MgNi₂Zn in Fm3̄m, cubic / r²SCAN / energy above hull: 50 meV/atom / cohesive energy: 3.30 eV/atom / states at Fermi level: 0.33 per eV per atom / unenhanced Sommerfeld coefficient: 3.12 mJ/(mol K²) / density: 6.92 g/cm³
BaMg₂In₂ in P4/mmm, tetragonal / r²SCAN / energy above hull: 51 meV/atom / cohesive energy: 2.42 eV/atom / states at Fermi level: 0.46 per eV per atom / unenhanced Sommerfeld coefficient: 5.40 mJ/(mol K²) / density: 4.56 g/cm³
half-Heusler MnCoSb in F-43m / r²SCAN / energy above hull: 48 meV/atom / cohesive energy: 3.64 eV/atom / states at Fermi level: 0.68 per eV per atom / unenhanced Sommerfeld coefficient: 4.77 mJ/(mol K²) / density: 7.84 g/cm³ / formation energy with spin-orbit coupling: -0.140 eV/atom
Ta₄Cr₂C₃P₃ in C2/c, monoclinic / r²SCAN / energy above hull: 74 meV/atom / cohesive energy: 6.61 eV/atom / states at Fermi level: 0.32 per eV per atom / unenhanced Sommerfeld coefficient: 9.1 mJ/(mol K²) / density: 10.34 g/cm³ / formation energy with spin-orbit coupling: -0.628 eV/atom